| compound | symmetry | functional | result |
|---|---|---|---|
| orthorhombic AgSr2O3 | Immm, orthorhombic | r²SCAN | shear modulus 50.6 GPa; Young's modulus 130 GPa; Poisson ratio 0.28; density 5.85 g/cm³; hydrostatic bulk modulus 92.4 GPa; universal anisotropy index 1.2 |
| monoclinic K2Be(SO4)2·2H2O | P2_1/c, monoclinic | r²SCAN | shear modulus 14.0 GPa; Young's modulus 36.4 GPa; Poisson ratio 0.30; density 2.25 g/cm³; hydrostatic bulk modulus 29.9 GPa; universal anisotropy index 0.88 |
| tetragonal Ni2FeTe | I4/mmm, tetragonal | r²SCAN | shear modulus 23 GPa; Young's modulus 56 GPa |
| orthorhombic Al5Ru6Cr | Cmmm, orthorhombic | r²SCAN | shear modulus 120 GPa; Young's modulus 309 GPa; Poisson ratio 0.28; density 8.35 g/cm³; hydrostatic bulk modulus 235 GPa; universal anisotropy index 0.02 |
| hexagonal AgPd | P6_3/mmc, hexagonal | r²SCAN | shear modulus 47 GPa; Young's modulus 126 GPa |
| monoclinic Na5Ca2AlP4O16 | Cc, monoclinic | r²SCAN | shear modulus 32.5 GPa; Young's modulus 82.3 GPa; Poisson ratio 0.27; density 2.85 g/cm³; hydrostatic bulk modulus 57.8 GPa; universal anisotropy index 0.42 |
| hexagonal Sn2Ga3FeSc3 | P-62m, hexagonal | r²SCAN | shear modulus 49.3 GPa; Young's modulus 123 GPa; Poisson ratio 0.24; density 6.11 g/cm³; hydrostatic bulk modulus 80.0 GPa; universal anisotropy index 0.34 |
| orthorhombic AuO2F | C222_1, orthorhombic | r2SCAN+rVV10 | shear modulus 15.2 GPa; Young's modulus 41.0 GPa; Poisson ratio 0.35; density 7.65 g/cm³; hydrostatic bulk modulus 38.3 GPa; universal anisotropy index 7.8 |
| ScAu5 | C2/m | r²SCAN | shear modulus 26.0 GPa; Young's modulus 73.2 GPa; Poisson ratio 0.41; density 15.9 g/cm³; hydrostatic bulk modulus 134 GPa; universal anisotropy index 2.0 |
| cubic Ni20Ta3B6 | Fm-3m, cubic | r²SCAN | shear modulus 106 GPa; Young's modulus 280 GPa; Poisson ratio 0.32; density 10.2 g/cm³; hydrostatic bulk modulus 265 GPa; universal anisotropy index 0.00 |
| tetragonal NbTiSc2Ge2 | P-4m2, tetragonal | r²SCAN | shear modulus 54.0 GPa; Young's modulus 140 GPa; Poisson ratio 0.29; density 5.56 g/cm³; hydrostatic bulk modulus 112 GPa; universal anisotropy index 2.3 |
| triclinic MoV2SiO6 | P1, triclinic | r2SCAN+U | shear modulus 99.8 GPa; Young's modulus 260 GPa; Poisson ratio 0.30; density 5.35 g/cm³; hydrostatic bulk modulus 221 GPa; universal anisotropy index 0.71 |
| tetragonal Fe4SrRbP4 | P4/mmm, tetragonal | r²SCAN | shear modulus 31 GPa; Young's modulus 76 GPa |
| cubic Fe4PrAs12 | Im-3, cubic | r²SCAN | shear modulus 95.1 GPa; Young's modulus 227 GPa; Poisson ratio 0.19; density 7.33 g/cm³; hydrostatic bulk modulus 123 GPa; universal anisotropy index 0.11 |
| tetragonal CuPd2Zr | I4/mmm, tetragonal | r²SCAN | shear modulus 63.3 GPa; Young's modulus 169 GPa; Poisson ratio 0.34; density 9.85 g/cm³; hydrostatic bulk modulus 171 GPa; universal anisotropy index 0.86 |
| rhombohedral Nb2ZrScN4 | R-3m, rhombohedral | r²SCAN | shear modulus 169 GPa; Young's modulus 423 GPa |
| Na4Mn2O5 | Fddd | r2SCAN+U | shear modulus 57.4 GPa; Young's modulus 141 GPa; Poisson ratio 0.23; density 3.56 g/cm³; hydrostatic bulk modulus 85.2 GPa; universal anisotropy index 0.51 |
| triclinic Ag16Hg8Ge7WS32 | P1, triclinic | r²SCAN | shear modulus 14 GPa; Young's modulus 40 GPa |
| cubic OsInBa2O6 | Fm-3m, cubic | r²SCAN | shear modulus 86.7 GPa; Young's modulus 220 GPa; Poisson ratio 0.27; density 8.03 g/cm³; hydrostatic bulk modulus 161 GPa; universal anisotropy index 0.02 |
| VLuO3 perovskite | - | r2SCAN+U | shear modulus 95.4 GPa; Young's modulus 248 GPa; Poisson ratio 0.30; density 8.31 g/cm³; hydrostatic bulk modulus 202 GPa; universal anisotropy index 0.10 |
| trigonal Al8Sc3Y | P3m1, trigonal | r²SCAN | shear modulus 70.7 GPa; Young's modulus 169 GPa; Poisson ratio 0.19; density 3.28 g/cm³; hydrostatic bulk modulus 91.5 GPa; universal anisotropy index 0.05 |
| orthorhombic CuLuSrSe3 | Cmcm, orthorhombic | r²SCAN | shear modulus 20.4 GPa; Young's modulus 54.3 GPa; Poisson ratio 0.33; density 6.56 g/cm³; hydrostatic bulk modulus 53.7 GPa; universal anisotropy index 9.6 |
| tetragonal Zn2SrGe2 | I4/mmm, tetragonal | r²SCAN | shear modulus 22.5 GPa; Young's modulus 60.2 GPa; Poisson ratio 0.34; density 5.89 g/cm³; hydrostatic bulk modulus 60.7 GPa; universal anisotropy index 0.97 |
| tetragonal GaZn2Ti3 | P4/mmm, tetragonal | r2SCAN+rVV10 | shear modulus 70 GPa; Young's modulus 177 GPa |